Calculated properties

Cd$_{4}$S$_{3}$Se (Pmc2$_{1}$, orthorhombic) / DFT-HSE06 / unit cell volume: 422.1 Å³ / number of formula units Z: 2
Ba$_{3}$Si$_{2}$ (Cmmm, orthorhombic) / DFT-r2SCAN / unit cell volume: 374.6 Å³ / number of formula units Z: 2
ordered Ga$_{0.25}$Al$_{0.75}$As$_{0.75}$P$_{0.25}$ (Pmm2, orthorhombic) / PET-MAD-S 1.6 (machine-learned potential) / cell volume V: 178.3 Å³ / number of atoms in the cell: 8
AlN$_{4}$Sc$_{2}$Y (Pmm2, orthorhombic) / MACE-MPA-0 (machine-learned potential) / cell volume: 94.66 Å³ / number of formula units Z: 1
Cr$_{2}$NiO$_{4}$ (I4$_{1}$/amd, tetragonal) / r²SCAN+U / volume of the conventional unit cell: 289.2 Å³ / number of formula units Z: 4
AsFe$_{4}$O$_{11}$P (P1, triclinic) / SevenNet-l3i5 (machine-learned potential) (remark: not the ground state) / unit-cell volume (17 atoms): 194.9 Å³ / volume per atom: 11.46 Å³
AgCCsSi (Ama2, orthorhombic) / DFT-r2SCAN / volume of the unit cell: 594.5 Å³ / number of formula units Z: 4 / volume per atom: 37.15 Å³
BaN$_{2}$Zr (P4/nmm, tetragonal) / optPBE-vdW / unit cell volume (Z = 2): 148.1 Å³
α-GeTe (R3m) / revTPSS / conventional cell volume (hexagonal axes): 161.0 Å³ / number of formula units Z: 3
As$_{2}$Ga$_{5}$Sb$_{3}$ (I$\bar{4}$m2, tetragonal) / PET-MAD-S 1.6 (machine-learned potential) / unit-cell volume: 527.6 Å³ / number of formula units Z: 2
NbNiSi (Pnma, orthorhombic) / DFT-PBE / unit-cell volume (Z = 4): 163.9 Å³
GePtTh (P6$_{3}$mc, hexagonal) / DFT-HSE06 / cell volume (6 atoms): 129.6 Å³ / volume per atom: 21.60 Å³
RbBO2 (R-3c) / revTPSS / cell volume (hexagonal axes): 1207 Å³ / number of atoms in the cell: 72 / volume per atom: 16.76 Å³
As$_{2}$MnNi$_{7}$ (I4/mmm, tetragonal) / DFT-r2SCAN / volume of the unit cell: 248.2 Å³ / number of atoms in the cell: 20 / volume per atom: 12.41 Å³
Li2CuHgF6 (P21/c) / r²SCAN+U / cell volume: 229.6 Å³ / number of formula units Z: 2
Pd$_{4}$W (I4/m, tetragonal) / DFT-PBEsol / volume of the unit cell: 145.3 Å³ / number of atoms in the cell: 10
Ga$_{2}$SrTe$_{4}$ (I422, tetragonal) / r²SCAN+rVV10 / cell volume: 456.4 Å³ / number of atoms in the cell: 14
NbO$_{4}$Sn (Cmmm, orthorhombic) / DFT-r2SCAN / volume of the conventional unit cell (12 atoms): 145.1 Å³ / volume per atom: 12.09 Å³
Ge$_{3}$Sn (P$\bar{4}$m2, tetragonal) / DFT-r2SCAN / unit cell volume: 103.1 Å³ / number of formula units Z: 1 / volume per atom: 25.78 Å³
ordered Ba$_{0.5}$Sr$_{0.5}$Hf$_{0.75}$Zr$_{0.25}$O$_{3}$ (P4mm, tetragonal) / MACE-MPA-0+D3(BJ) (machine-learned potential) / cell volume V: 288.7 Å³ / number of atoms in the cell: 20 / volume per atom: 14.43 Å³
PdRe$_{4}$Ta$_{2}$Ti$_{3}$ (P4/mmm, tetragonal) / DFT-r2SCAN / unit cell volume: 623.2 Å³ / number of atoms in the cell: 40
MnO$_{6}$RuSr$_{2}$ (I4/m, tetragonal) / DFT-r2SCAN / cell volume V (20 atoms): 237.0 Å³
As$_{4}$BaNi$_{2}$ (Fddd, orthorhombic) / DFT-r2SCAN / cell volume (56 atoms): 1169 Å³
Li$_{2}$Na$_{2}$O$_{4}$Zr (C2/m, monoclinic) / DFT-PBEsol / unit-cell volume (18 atoms): 216.3 Å³
CaI$_{4}$Sn (C2/m, monoclinic) / vdW-DF-cx / unit cell volume: 481.4 Å³ / number of atoms in the cell: 12
Ca2PuRu2 (C2/c) / DFT-r2SCAN / unit cell volume (Z = 4): 467.6 Å³
Al$_{3}$CoPd$_{2}$ (P4/mmm, tetragonal) / DFT-HSE06 (remark: doubtful: it relaxed to a cell whose proportions differ from the given one's by over 8%) / unit cell volume: 81.30 Å³ / number of atoms in the cell: 6
CuGaIn$_{2}$ (P4/mmm, tetragonal) / DFT-PBEsol / unit cell volume (Z = 1): 76.93 Å³ / volume per atom: 19.23 Å³
Be2Si2PAs3 (C2) / DFT-HSE06 / unit-cell volume: 291.2 Å³ / number of formula units Z: 2 / volume per atom: 18.20 Å³
Hf2ZrO (Cc) / DFT-r2SCAN / cell volume: 278.9 Å³ / number of atoms in the cell: 16 / volume per atom: 17.43 Å³
CrLiMo$_{2}$O$_{8}$ (P2, monoclinic) / r²SCAN+U / conventional cell volume: 129.4 Å³ / number of atoms in the cell: 12 / volume per atom: 10.78 Å³
BaSi2O5 (Pnma) / B3LYP / unit-cell volume: 502.4 Å³ / number of atoms in the cell: 32